DFT results

Formula  Symmetry  System  Method  Remark  Result
FeTi3Co4  #229  -  EAM (force field)  -  lowest optical phonon at the zone centre (negative if imaginary) 32.78 cm⁻¹
CaGa2O4 (monocalcium gallate)  #227  -  r2SCAN  -  lowest optical phonon at the zone centre (negative if imaginary) 144.4 cm⁻¹; mean lattice thermal conductivity at 300 K 6.658 W/(m K); mean lattice thermal conductivity at 300 K with a single isotope of each element 6.677 W/(m K)
AgCuCo2O4  P-6m2  -  PBEsol  -  lowest optical phonon at the zone centre (negative if imaginary) 51.75 cm⁻¹
ordered Al0.5Ga0.5NbO4  #8  -  PBEsol  -  lowest optical phonon at the zone centre (negative if imaginary) 112.6 cm⁻¹; mean electronic relative permittivity 4.380; long-wavelength refractive index (mean over directions) 2.093
O1-nickel(IV) oxide  #164  +3% [11-20]/[0001] shear strain  rVV10  doubtful: it relaxed to a cell whose proportions differ from the given one's by over 8%  lowest optical phonon at the zone centre (negative if imaginary) 471.2 cm⁻¹
CS2 (carbon bisulfide)  #64  at p = 3 GPa  rVV10  -  lowest optical phonon at the zone centre (negative if imaginary) 66.02 cm⁻¹
kesterite ZnAg2SiS4  -  -  PBEsol  -  lowest optical phonon at the zone centre (negative if imaginary) 32.30 cm⁻¹
ordered AlP0.5As0.25Sb0.25  #38  +1.5% (001) biaxial strain  PBEsol  -  lowest optical phonon at the zone centre (negative if imaginary) 57.22 cm⁻¹; mean lattice thermal conductivity at 300 K 30.69 W/(m K); mean lattice thermal conductivity at 300 K with a single isotope of each element 31.20 W/(m K)
Y2Sc2InN5  R3m  -  PBEsol  -  lowest optical phonon at the zone centre (negative if imaginary) 86.29 cm⁻¹
ordered In0.5Ga0.5SeI  #8  -1.5% (010) biaxial strain  r2SCAN+D3(BJ)  -  lowest optical phonon at the zone centre (negative if imaginary) 29.91 cm⁻¹
Pd2NiNb3Ti6  #65  -  r2SCAN  -  lowest optical phonon at the zone centre (negative if imaginary) 81.69 cm⁻¹
Cr3Sr2As2O2  #119  -3% (001) biaxial strain  r2SCAN  -  lowest optical phonon at the zone centre (negative if imaginary) 28.42 cm⁻¹